{"formula": "tetragonal Ti2Ni2RhIrGa2", "sg": "P-4m2", "xc": "DFT-r2SCAN", "bulk over shear modulus": 3.39, "longitudinal sound speed [km/s]": 5.33, "transverse sound speed [km/s]": 2.45, "mean sound speed [km/s]": 2.76, "Debye temperature [K]": 345, "minimum lattice thermal conductivity [W/(m K)]": 1.0}
{"formula": "tetragonal YPdAl5", "sg": "P4/mmm", "case": "uniaxial strain ∥ [100]: +1%", "xc": "DFT (LDA)", "density of states within about 0.2 eV of the Fermi level [states/eV per atom]": 0.318}
{"formula": "hexagonal hafnium diboride", "xc": "DFT-r2SCAN", "remark": "without LO-TO splitting", "top optical phonon [cm-1]": 814}
{"formula": "amorphous Hf67Si18Bi15 oxide", "xc": "r²SCAN+rVV10", "remark": "a learned potential made the glass; this method failed its lab check; its conductivities tend to be low", "Allen-Feldman thermal conductivity (100 K) [W/(m K)]": 0.331, "Allen-Feldman thermal conductivity (150 K) [W/(m K)]": 0.452, "Allen-Feldman thermal conductivity (200 K) [W/(m K)]": 0.546, "Allen-Feldman thermal conductivity (250 K) [W/(m K)]": 0.614, "Allen-Feldman thermal conductivity (400 K) [W/(m K)]": 0.725, "Allen-Feldman thermal conductivity (500 K) [W/(m K)]": 0.760}